ordered Sr0.25Ca0.75Se (P4/mmm, #123) by r2SCAN+rVV10 => E_above_hull 18 meV/atom, cohesive energy (E_coh) 4.76 eV atom⁻¹, ρ 4.03 g cm⁻³
Fe1 Mg3 Mo4 O24 Sr8 (C2/m, #12) by r2SCAN+U => E_above_hull 3 meV/atom, ρ 5.37 g cm⁻³
Cu1 O1 (P42/mmc, #131) by DFT-r2SCAN => E_above_hull 9 meV/atom, cohesive energy (E_coh) 4.13 eV atom⁻¹, ρ 6.14 g cm⁻³ [expt.: Cu1 O1 (C2/c): cohesive energy = 741 kJ/mol (heats of formation); Cu1 O1 (tenorite, C2/c): density = 6.5 g/cm³]
Ag2 Br6 Cs2 Pb1 (C2/m, #12) by r2SCAN+rVV10 => E_above_hull 56 meV/atom, cohesive energy (E_coh) 2.96 eV atom⁻¹, ρ 4.83 g cm⁻³, DFT+SOC formation energy -1.129 eV atom⁻¹
Cd1 Cu2 S4 Si1 (I-42m, #121) by DFT-r2SCAN => E_above_hull 0.0 meV/atom, cohesive energy (E_coh) 3.81 eV atom⁻¹, ρ 4.31 g cm⁻³ [expt.: Cd1 Cu2 S4 Si1 (low-temperature, orthorhombic, Pmn21): density = 4.2621 g/cm³ (X-ray density)]
F4 K1 Pu1 (P4/mmm, #123) by DFT-r2SCAN => E_above_hull 10 meV/atom, cohesive energy (E_coh) 5.06 eV atom⁻¹, ρ 6.02 g cm⁻³, DFT+SOC formation energy -3.758 eV atom⁻¹
As2 La2 O2 Pd1 Ti1 (P-4m2, #115) by DFT-r2SCAN => E_above_hull 0.0 meV/atom, cohesive energy (E_coh) 5.79 eV atom⁻¹, ρ 6.65 g cm⁻³
Li1 O8 Pu2 Tl1 (Cmmm, #65) by DFT-r2SCAN => E_above_hull 69 meV/atom, cohesive energy (E_coh) 4.92 eV atom⁻¹, ρ 8.55 g cm⁻³, DFT+SOC formation energy -2.247 eV atom⁻¹
O1-NiO2 (P-3m1, #164) by r2SCAN+U+rVV10 => E_above_hull 156 meV/atom, ρ 5.21 g cm⁻³
Ba2NpO2(PO4)2 (C2/m) by DFT-r2SCAN => E_above_hull 0.0 meV/atom, cohesive energy (E_coh) 5.95 eV atom⁻¹, ρ 5.20 g cm⁻³, DFT+SOC formation energy -3.049 eV atom⁻¹
Ag1 O4 V1 Zn1 (I-4, #82) by DFT-r2SCAN => E_above_hull 19 meV/atom, cohesive energy (E_coh) 4.70 eV atom⁻¹, ρ 4.48 g cm⁻³
Cr1 O5 P1 (P-1, #2) by r2SCAN+U+rVV10 => E_above_hull 86 meV/atom, ρ 3.16 g cm⁻³
C10H8N2O4 (C2/c, #15) by r2SCAN+rVV10 => E_above_hull 334 meV/atom, cohesive energy (E_coh) 5.10 eV atom⁻¹, ρ 1.69 g cm⁻³
BaCa2SbAs (P4mm) by r2SCAN+rVV10 => E_above_hull 120 meV/atom, cohesive energy (E_coh) 3.73 eV atom⁻¹, ρ 3.49 g cm⁻³, DFT+SOC formation energy -1.228 eV atom⁻¹
zavaritskite (BiOF) by DFT-r2SCAN => E_above_hull 0.0 meV/atom, cohesive energy (E_coh) 3.94 eV atom⁻¹, ρ 9.31 g cm⁻³, DFT+SOC formation energy -1.779 eV atom⁻¹ [expt.: density = 9.1 g/cm³ (E0_1 type)]
C9H7BrN2O (P21/c, #14) by r2SCAN+rVV10 => E_above_hull 343 meV/atom, cohesive energy (E_coh) 5.02 eV atom⁻¹, ρ 1.83 g cm⁻³
O1 Pb1 (I4/m, #87) by r2SCAN+rVV10 => E_above_hull 124 meV/atom, cohesive energy (E_coh) 4.12 eV atom⁻¹, ρ 8.26 g cm⁻³, DFT+SOC formation energy -1.035 eV atom⁻¹ [expt.: O1 Pb1 (phase not stated): cohesive energy = 662 kJ/mol (heats of formation), density = 9.53 g/cm³, formation enthalpy = -219.2 kJ/mol (298 K)]
ZnNiFe4O8 (R3m) by r2SCAN+U => E_above_hull 61 meV/atom, ρ 5.23 g cm⁻³ [expt.: Zn0.5Ni0.5Fe2O4 (alloy, spinel, Fd-3m): density = 5.35 g/cm³ (ceramic, 298 K, X-ray density, X-ray diffraction)]
Cl6 Cs1 Mn1 Ru1 (P312, #149) by r2SCAN+U+rVV10 => E_above_hull 54 meV/atom, ρ 3.08 g cm⁻³
Be1 Li6 O4 (P63mc, #186) by DFT-r2SCAN => E_above_hull 15 meV/atom, cohesive energy (E_coh) 4.39 eV atom⁻¹, ρ 2.28 g cm⁻³
Be2 Cl6 Cs1 K1 (C2/c, #15) by r2SCAN+rVV10 => E_above_hull 66 meV/atom, cohesive energy (E_coh) 3.69 eV atom⁻¹, ρ 2.18 g cm⁻³
K4Au3I (R-3m) by DFT-r2SCAN => E_above_hull 52 meV/atom, cohesive energy (E_coh) 2.49 eV atom⁻¹, ρ 5.51 g cm⁻³, DFT+SOC formation energy -0.578 eV atom⁻¹
Au1 Gd1 Sr1 Te3 (Cmcm, #63) by r2SCAN+rVV10 => E_above_hull 4 meV/atom, cohesive energy (E_coh) 4.30 eV atom⁻¹, ρ 7.50 g cm⁻³, DFT+SOC formation energy -1.367 eV atom⁻¹
Ac1 Cs1 Nb2 O7 (P4/mmm, #123) by DFT-r2SCAN => E_above_hull 0.0 meV/atom, cohesive energy (E_coh) 6.48 eV atom⁻¹, ρ 6.20 g cm⁻³, DFT+SOC formation energy -3.114 eV atom⁻¹